First-principles data

Ga3AlAsSb2P (space group Pm, no. 6) / r2SCAN+SOC / cell volume: 199.8 Å³ / number of formula units Z: 1
Th4CN3 (space group Pm-3m, no. 221) / DFT-r2SCAN / cell volume: 142.6 Å³ / number of atoms in the cell: 8
YFeGa (space group P4/nmm, no. 129) / PET-OMAD-S (machine-learned potential) / cell volume (6 atoms): 109.9 Å³
Ba2CrSe2Br2 (space group I4/mmm) / r2SCAN+rVV10 / cell volume: 427.3 Å³ / number of formula units Z: 2